First-principles data

PBEsol+DMFT gives tetragonal PdPtSn4 (space group P4/mmm) a γ of 5.028 mJ/(mol K²).

PBEsol+DMFT gives monoclinic CoFeTe4 (space group P2/m) a γ of 39.420 mJ/(mol K²).

PBEsol+DMFT predicts that a (001) slab of Al3Mn4 (about 10 Å thick ({100} on the underlying cubic axes), with Cd for the outermost Al) has a γ of 27.076 mJ/(mol K²).

PBEsol+DMFT predicts that Pt5NiAu4 (space group P4/mmm) has a γ of 40.32 mJ/(mol K²).

PBEsol+DMFT predicts that Cr2PtB2 (space group Immm) (remark: not the ground state) has a γ of 13.675 mJ/(mol K²).

PBEsol+DMFT gives rhombohedral BiLa3Ru (space group R3m) a γ of 10.885 mJ/(mol K²).

PBEsol+DMFT predicts that tetragonal Al2Co3Zr (space group P4/mmm) has a γ of 10.950 mJ/(mol K²).

PBEsol+DMFT predicts that orthorhombic CMgScSnTi (space group Pmmm) (+1.5% uniaxial strain along [010]) has a γ of 9.125 mJ/(mol K²).